At the HSE06 hybrid DFT level, the In_Si-Ni_i associate in c-Si shows a binding energy of the complex for p-type limit, EF = Ev (isolated defects minus complex) of 0.74 eV, a binding energy of the complex for EF = Ev + Eg/2 (isolated defects minus complex) of 0.18 eV, a binding energy of the complex for n-type limit, EF = Ec (isolated defects minus complex) of 0.10 eV and a binding energy of the complex for neutral pair from neutral constituents (isolated defects minus complex) of 0.62 eV.
At the HSE06 hybrid DFT level, IrAg7 (space group Fm-3m) (biaxial ε∥ = +3%, (001) plane) (remark: without LO-TO splitting) shows a highest Γ-point phonon frequency of 175 cm-1.
According to AM05, In10PN (space group P2/m) (on the lattice of Y10PN) has a DOS within ~0.4 eV of EF of 0.462 states/eV per atom.
According to PBEsol + SOC, Ag3BiSe4 (space group I-42m) has an a-axis resistivity at 300 K of 110 micro-ohm cm and an electrical resistivity along the c axis at 300 K of 160 micro-ohm cm.
According to r2SCAN meta-GGA, Au5Pd (space group P4/mmm) has a ΔHf of 0.0 eV/atom.
According to DFT (PBEsol), ZnCd3As4P4 (space group P1) has a bulk modulus B0 of 51 GPa.
At the SCAN0 level, Cd5ZnSe4Te2 (space group P3m1) shows a calculated smallest direct gap of 1.659 eV.
According to r2SCAN+rVV10, C11H10Br2O2 (space group P-1) has an electron density-of-states effective mass of 6.4 m_e, an effective density of states at the conduction band edge at 300 K of 4.1e+20 cm⁻³, an energy separation to the next conduction band of 0.10 eV, a valence-band hole effective mass of 9.8 m_e, a density of states effective mass of holes of 9.3 m_e and a VB effective density of states at 300 K of 7.1e+20 cm⁻³.
According to r2SCAN+rVV10, Sr2SnS4(100) covered by cubic CdS(110), coincidence cell 2 has an ideal work of separation (W_sep) of 0.777 J/m2, a minimum distance across the interface d_min of 2.60 Å and an interface dipole of 1.39 eV.
According to r2SCAN meta-GGA, Ca2PtNiGe2 (space group P-4m2) has a ΔHf of -0.7 eV/atom.
According to r2SCAN+rVV10, amorphous Sn63Al37 oxide (remark: a learned potential made the glass) has a density (d) of 5.582 g cm⁻³, an elastic modulus (E) of 137.012 GPa, a cation coordination number (mean) of 5.447, an average bond length of 1.987 Å and a formation energy per atom of -2.216 eV/atom.
At the r2SCAN meta-GGA level, Nd2Ta3Si4 (space group P21/c) shows a plasma energy ħω_p (r2SCAN) of 2.48 eV, a r2SCAN square-wire resistivity ρ (w = 8 nm, T = 300 K) of 81.7 micro-ohm cm, a ρph(77 K) from Ziman's formula with r2SCAN of 9.73 micro-ohm cm, a r2SCAN Drude scattering time τ at 300 K of 11.4 fs, a phonon-limited temperature coefficient of resistivity α (r2SCAN, 300 K) of 0.378 % per K and an electrical resistivity anisotropy ratio (max/min) of 1.64.
At the PET-MAD-S 1.6 (machine-learned potential) level, In2AlP2As (space group P3m1) shows a lowest zone-center optical phonon frequency (negative if imaginary) of 50.50 cm-1, an isotropic average of the lattice thermal conductivity tensor at 300 K of 32.65 W/m·K, a lattice thermal conductivity κ⊥ (normal to c) at 300 K of 35.98 W/m·K, a lattice contribution to the c-axis thermal conductivity at 300 K of 25.99 W/m·K and an isotropic average of the lattice thermal conductivity tensor at 300 K in the absence of isotopic disorder of 32.74 W/m·K.
At the r2SCAN meta-GGA level, Ag2MgGeS4 (space group I-42m) shows a calculated band gap Eg of 1.3 eV.
According to HSE06 hybrid DFT, CsAs3O8 (space group C2/c) has a calculated smallest direct gap of 4.65 eV and a theoretical density of 4.55 g cm⁻³.
At the r2SCAN+rVV10 level, C11H9CuIN3O (space group P-1) shows an average Cu Bader charge of 0.54 e, an average C Bader charge of 0.25 e, an average O Bader charge of -0.77 e, an average N Bader charge of -1.08 e, an average H Bader charge of 0.14 e and an average I Bader charge of -0.52 e.
According to r2SCAN meta-GGA, SrCaPd4Sn2 (space group P-6m2) has a free-carrier plasma energy without interband screening of 5.72 eV, a minimum Drude plasma frequency over polarization directions of 3.78 eV, a lowest bulk plasmon energy of 10.91 eV, a localized surface plasmon resonance quality factor −ε1/ε2 at 633 nm of 0.51, a solar absorptance αs (opaque) of 36 % and a daylight transmission at 10 nm thickness of 52 %.
At the HSE06 hybrid DFT level, the (100) surface of Ta6Ru5Rh (space group C2/m) (12.5 Å film) shows an E_vac − EF of 4.6 eV.
According to r2SCAN meta-GGA, Cu9Au2Ge (space group P4/mmm) has a Cu 3d orbital occupancy per atom of 9.8, a centre of gravity of the occupied Cu 3d states with respect to the Fermi energy of -2.97 eV, an Au 5d orbital occupancy per atom of 9.7, a centre of gravity of the occupied Au 5d states with respect to the Fermi energy of -5.21 eV, a Ge 4s orbital occupancy per atom of 1.6 and a centre of gravity of the occupied Ge 4s states with respect to the Fermi energy of -9.12 eV.
According to r2SCAN meta-GGA, CaBiInBr6 (space group P-31c) has a r2SCAN gap without SOC of 2.66 eV.
According to r2SCAN+rVV10, RbBiSiS4 (space group P21/c) has an electron density-of-states effective mass of 0.77 m_e, an effective density of states at the conduction band edge at 300 K of 1.7e+19 cm⁻³, an energy separation to the next conduction band of 0.00 eV, a valence-band hole effective mass of 2.5 m_e, a density of states effective mass of holes of 5.2 m_e and a VB effective density of states at 300 K of 3e+20 cm⁻³.
According to r2SCAN meta-GGA, SrAl2As2O7 (space group R32) has an electron Fröhlich coupling constant of 4.37, a conduction-band polaron binding energy of 243 meV, a hole polaron coupling constant (Froehlich alpha) of 10.5 and an average longitudinal optical (LO) phonon energy of 53 meV.
At the r2SCAN+rVV10 level, K2CuMgBr5 (space group Cmc21) shows a first-neighbor distance r(Cu–Br) of 2.35 Å, a first-neighbor distance r(Mg–Br) of 2.61 Å and a first-neighbor distance r(K–Br) of 3.17 Å.
At the r2SCAN+SOC level, pyrochlore Lu2V2O7 (space group Fd-3m) (under 12 GPa) shows a net magnetization of 0.2 Bohr magnetons per atom. Experiment gives Lu2V2O7 (pyrochlore, Fd-3m) at ambient pressure a saturation moment per atom of 0.169 μB (4.2 K).
According to r2SCAN meta-GGA, KIF4 (space group I4/mcm) has a K 3p orbital occupancy per atom of 6.0, a mean energy of the filled potassium 3p states measured from the valence band edge of -11.17 eV, an I 5p orbital occupancy per atom of 3.0, a mean energy of the filled iodine 5p states measured from the valence band edge of -3.09 eV, a F 2p orbital occupancy per atom of 5.5 and a mean energy of the filled fluorine 2p states measured from the valence band edge of -3.62 eV.
According to PBEsol with the coupling to phonons, Sc4Ir8GaAl2Sn (space group P4/mmm) has a Sommerfeld coefficient of 16.43 mJ/(mol K²).
According to r2SCAN meta-GGA, GeSi15 (space group P1) has an average Bader volume of Ge of 23.1 Å3 and an average Bader volume of Si of 20.1 Å3.
At the r2SCAN meta-GGA level, FePdAl2 (space group P4/mmm) shows a reflectivity (450 nm) of 49 %, a reflectivity (550 nm) of 52 %, a reflectivity (633 nm) of 49 % and a reflectivity (650 nm) of 49 %.
At the r2SCAN+U level, KNiCl3 (space group P63/mmc) shows a hole effective mass in the ab plane of 2.9 m_e and a hole effective mass along the c axis of 7.1 m_e.
At the DFT (PBEsol) level, V4Pd4AgAu3 (space group C2) (biaxial ε∥ = -1%, (001) plane) shows a cell length a of 9.033 Å, a cell length b of 8.158 Å, a length of lattice vector c of 4.782 Å, a theoretical density of 12.69 g cm⁻³, a ⟨dNN⟩ of 2.681 Å and a shortest V–X distance (X in the first shell) of 2.690 Å.
According to r2SCAN shifted to the HSE06 gap + SOC, ZnInAlTe4 (space group I-4) has a long-wavelength limit of the optical refractive index n∞ of 2.82, a clamped-ion dielectric permittivity ε(∞) of 7.95, a n(589 nm) of 3.26, a long-wavelength Δn of 0.002, a birefringence at a wavelength of 589 nm of 0.076 and a photon energy hν at the 1 per micron onset of direct absorption of 1.82 eV.
At the r2SCAN meta-GGA level, Sc5AsSe5 (space group C2/m) shows an imaginary dielectric function ε2 (interband only) at 3 eV of 7.9 and an imaginary dielectric function ε2 (interband only) at 5 eV of 8.1.